Calculated properties

According to r²SCAN, Ba3O2Te (I4/mmm) has a conventional cell volume (Z = 2) of 348.2 Å³.